With LDA, we obtain for SSeSn<sub>2</sub> (Pmn2<sub>1</sub>) a conventional cell volume of 195.1 Å³ and a number of formula units Z of 2. With r2SCAN, we obtain for CF<sub>2</sub>N<sub>2</sub>Sr<sub>2</sub> (P-3m1) a conventional cell volume of 118.1 Å³ and a number of formula units Z of 1.